Simulation summary

formula	symmetry	functional	result
Y5SnS5	C2/m	r²SCAN+rVV10	electrons per atom (filled shells, Y 4d) 1.9; electrons per atom (filled shells, Sn 5s) 1.3; band centre from the Fermi level (filled shells, Sn 5s) -7.83 eV; electrons per atom (filled shells, Sn 5p) 3.2; band centre from the Fermi level (filled shells, Sn 5p) -1.96 eV; electrons per atom (filled shells, S 3p) 4.7
Ca2Ag3In2	C2/m	r2SCAN	electrons per atom (filled shells, Ag 4d) 9.8; band centre from the Fermi level (filled shells, Ag 4d) -4.95 eV; electrons per atom (filled shells, In 5s) 1.6; band centre from the Fermi level (filled shells, In 5s) -5.41 eV; electrons per atom (filled shells, In 5p) 2.9; band centre from the Fermi level (filled shells, In 5p) -1.95 eV
Ba2In2O5	I-42m	r2SCAN	electrons per atom (filled shells, O 2p) 5.1; band centre from the valence band top (filled shells, O 2p) -1.38 eV
Zn(H2PO2)2·H2O	P21/c	r2SCAN	electrons per atom (filled shells, Zn 3d) 10; band centre from the valence band top (filled shells, Zn 3d) -3.50 eV; electrons per atom (filled shells, H 1s) 0.8; band centre from the valence band top (filled shells, H 1s) -4.52 eV; electrons per atom (filled shells, P 3p) 1.9; band centre from the valence band top (filled shells, P 3p) -5.07 eV
BaV2TeO8	P21/c	r2SCAN	electrons per atom (filled shells, Ba 5p) 5.9; band centre from the valence band top (filled shells, Ba 5p) -10.80 eV; electrons per atom (filled shells, V 3d) 2.9; band centre from the valence band top (filled shells, V 3d) -3.45 eV; electrons per atom (filled shells, Te 5s) 1.4; band centre from the valence band top (filled shells, Te 5s) -8.04 eV
KW6O14(PO4)2	Pm	r²SCAN+U	electrons per atom (filled shells, O 2p) 4.9; band centre from the Fermi level (filled shells, O 2p) -5.69 eV
Ag6AuSb	P-1	r2SCAN	electrons per atom (filled shells, Sb 5p) 3.9; band centre from the Fermi level (filled shells, Sb 5p) -3.44 eV
In3AsP2	Cc	r²SCAN+rVV10	electrons per atom (filled shells, In 5s) 1.0; band centre from the valence band top (filled shells, In 5s) -5.99 eV; electrons per atom (filled shells, In 5p) 1.7; electrons per atom (filled shells, As 4s) 1.5; band centre from the valence band top (filled shells, As 4s) -10.51 eV; electrons per atom (filled shells, As 4p) 3.8
Ba3PbCl4F4	P4mm	r2SCAN	electrons per atom (filled shells, Ba 5p) 6.0; band centre from the valence band top (filled shells, Ba 5p) -9.89 eV; electrons per atom (filled shells, Pb 6s) 1.9; band centre from the valence band top (filled shells, Pb 6s) -5.09 eV; electrons per atom (filled shells, Pb 6p) 0.8; band centre from the valence band top (filled shells, Pb 6p) -2.50 eV
Mg3NiIr2In3	P-62m	r2SCAN	electrons per atom (filled shells, Ni 3d) 9.0; band centre from the Fermi level (filled shells, Ni 3d) -1.69 eV; electrons per atom (filled shells, Ir 5d) 8.5; band centre from the Fermi level (filled shells, Ir 5d) -2.15 eV; electrons per atom (filled shells, In 5s) 1.3; band centre from the Fermi level (filled shells, In 5s) -6.00 eV
LaCuAu2	C2/c	r2SCAN	electrons per atom (filled shells, La 5d) 2.3; band centre from the Fermi level (filled shells, La 5d) -2.81 eV; electrons per atom (filled shells, La 4f) 0.2; band centre from the Fermi level (filled shells, La 4f) -2.65 eV; electrons per atom (filled shells, Cu 3d) 9.7; band centre from the Fermi level (filled shells, Cu 3d) -2.85 eV
Bi3Mn2O7	Cm	r²SCAN+U	electrons per atom (filled shells, O 2p) 5.0; band centre from the valence band top (filled shells, O 2p) -3.75 eV
ZnAl2Se2S2	C2	r2SCAN	electrons per atom (filled shells, Zn 3d) 10; band centre from the valence band top (filled shells, Zn 3d) -6.20 eV; electrons per atom (filled shells, Al 3p) 1.6; electrons per atom (filled shells, Se 4p) 4.7; band centre from the valence band top (filled shells, Se 4p) -2.08 eV; electrons per atom (filled shells, S 3p) 4.9
Y3Ag2Ga9	Immm	r2SCAN	electrons per atom (filled shells, Ga 4p) 2.2; band centre from the Fermi level (filled shells, Ga 4p) -3.70 eV
Cm3SbO7	Cmcm	r2SCAN	electrons per atom (filled shells, Cm 6d) 1.1; band centre from the valence band top (filled shells, Cm 6d) -3.47 eV; electrons per atom (filled shells, Cm 5f) 7.1; band centre from the valence band top (filled shells, Cm 5f) -1.15 eV; electrons per atom (filled shells, Sb 5s) 0.7; band centre from the valence band top (filled shells, Sb 5s) -8.84 eV
C17H14N4S	P21	r²SCAN+rVV10	electrons per atom (filled shells, S 3p) 4.4; band centre from the valence band top (filled shells, S 3p) -1.28 eV